Calculated properties

rev-vdW-DF2 gives SbS2 (space group No. 12) a volume of the conventional unit cell (Z = 4) of 301.4 Å³.
MACE-MPA-0 (machine-learned potential) predicts that TiWCN (space group No. 156) has a volume of the conventional unit cell of 40.38 Å³ and a number of atoms in the cell of 4.
r2SCAN+rVV10 predicts that TiVO4(NO3) (space group No. 59) has a volume of the conventional unit cell of 279.0 Å³ and a number of formula units Z of 2.
MS2 predicts that the silver cadmium gallium sulfide AgCd2GaS4 (space group No. 31) has a volume of the conventional unit cell (Z = 2) of 374.6 Å³.
r2SCAN meta-GGA gives the calcium thulium sulfide CaTm2S4 (space group No. 74) a volume of the conventional unit cell of 681.8 Å³, a number of formula units Z of 4 and a volume per atom of 24.35 Å³.
r2SCAN+rVV10 gives IrSBr5 (space group No. 9) a volume of the conventional unit cell (Z = 4) of 849.2 Å³.
DFT (PBE) gives GaAlNAs (space group No. 156) a volume of the conventional unit cell (12 atoms) of 203.1 Å³.
PET-MAD-S 1.6 (machine-learned potential) gives Hg8SSe3Te4 (space group No. 12) a volume of the conventional unit cell of 825.6 Å³ and a number of formula units Z of 2.
r2SCAN+U gives CsCrAs2O7 (space group No. 14) a volume of the conventional unit cell (Z = 4) of 670.6 Å³ and a volume per atom of 15.24 Å³.
DFT (PBEsol) gives the hafnium tin oxide HfSn3O6 (space group No. 123) a volume of the conventional unit cell of 135.5 Å³ and a number of formula units Z of 1.
r2SCAN meta-GGA gives ordered Sn0.5Ge0.5S (space group No. 26) a volume of the conventional unit cell of 189.0 Å³ and a number of atoms in the cell of 8.
r2SCAN meta-GGA predicts that the titanium vanadium sulfide TiVS2 (space group No. 194) has a volume of the conventional unit cell (Z = 2) of 121.0 Å³.
MACE-MPA-0+D3(BJ) (machine-learned potential) gives LaTiO3 (space group P-3m1) a volume of the conventional unit cell (Z = 2) of 129.5 Å³.
r2SCAN+rVV10 predicts that the silver cadmium chloride AgCd3Cl8 (space group No. 12) has a volume of the conventional unit cell of 582.5 Å³, a number of atoms in the cell of 24 and a volume per atom of 24.27 Å³.
PET-OMAD-S (machine-learned potential) predicts that the titanium vanadium carbide TiVC2 (space group No. 123) has a volume of the conventional unit cell (Z = 1) of 37.06 Å³.
MACE-MPA-0 (machine-learned potential) gives PdNiGe (space group P4/nmm) a volume of the conventional unit cell (Z = 2) of 83.82 Å³ and a volume per atom of 13.97 Å³.
r2SCAN meta-GGA gives intermetallic AgPd2Sn (space group No. 123) a volume of the conventional unit cell of 67.53 Å³ and a number of formula units Z of 1.
PET-OMAD-S (machine-learned potential) gives A15 Nb3Sn (space group No. 223) a volume of the conventional unit cell (Z = 2) of 145.4 Å³.
HSE06 hybrid DFT gives Ca2LaInSeS3 (space group No. 6) a volume of the conventional unit cell of 210.7 Å³, a number of atoms in the cell of 8 and a volume per atom of 26.33 Å³.
r2SCAN meta-GGA gives Cu2SnSe2S (space group No. 9) a volume of the conventional unit cell of 530.4 Å³, a number of formula units Z of 4 and a volume per atom of 22.10 Å³.
DFT-LDA gives Mg2AgAl (space group P63/mmc) a volume of the conventional unit cell (8 atoms) of 148.1 Å³.
DFT (PBEsol) gives BaTiN2 (space group P4/nmm) a volume of the conventional unit cell of 124.3 Å³ and a number of atoms in the cell of 8.
PET-OMAD-S (machine-learned potential) gives Cd3HgSe3Te (space group No. 156) a volume of the conventional unit cell of 238.0 Å³ and a number of formula units Z of 1.
r2SCAN meta-GGA gives the chromium germanide Cr5Ge (space group No. 15) a volume of the conventional unit cell of 325.0 Å³ and a number of atoms in the cell of 24.
PET-OMat-S (machine-learned potential) gives intermetallic V2Ru (space group No. 164) a volume of the conventional unit cell of 80.54 Å³, a number of formula units Z of 2 and a volume per atom of 13.42 Å³.
PET-OMAD-S (machine-learned potential) gives SrCaMgBiSb (space group No. 36) a volume of the conventional unit cell of 622.8 Å³ and a number of formula units Z of 4.
r2SCAN meta-GGA gives the palladium platinum hydride PdPt2H2 (space group No. 164) a volume of the conventional unit cell (Z = 1) of 53.65 Å³.
DFT (PBE) predicts that MoAl5 (space group R-3c) has a volume of the conventional unit cell (hexagonal axes, 36 atoms) of 558.3 Å³ and a volume per atom of 15.51 Å³.
r2SCAN meta-GGA gives zinc-blende Si0.5Ge0.5 a volume of the conventional unit cell (8 atoms) of 171.7 Å³.
r2SCAN meta-GGA predicts that Pt3Cd7 (space group I4/mmm) has a volume of the conventional unit cell of 1776 Å³ and a number of formula units Z of 8.
DFT (PBE) predicts that the lithium magnesium silicide Li6MgSi2 (space group No. 156) has a volume of the conventional unit cell (Z = 1) of 138.4 Å³.
PET-MAD-S 1.6 (machine-learned potential) predicts that Fr2K3I2Br3 (space group C2/m) has a volume of the conventional unit cell of 941.8 Å³ and a number of atoms in the cell of 20.